Simulation summary

We ran PW91 on Al4PAs3 (Amm2) and found that its volume of the unit cell is 364.9 Å³ and its number of formula units Z is 2.
We ran optB86b-vdW on marcasite FeTe2 (Pnnm) and found that its volume of the unit cell (Z = 2) is 126.1 Å³.
We ran r2SCAN on Co3ZnN (Pm-3m) and found that its volume of the unit cell is 51.45 Å³ and its number of formula units Z is 1.
When rutile HfO2 (P42/mnm) is calculated with revPBE, the volume of the unit cell (6 atoms) is 77.85 Å³.